Computed values

K2CuNbS4 (Fddd) / r2SCAN+rVV10 / elastic constant C44 6.2 GPa / elastic constant C55 7.1 GPa / elastic constant C66 12.8 GPa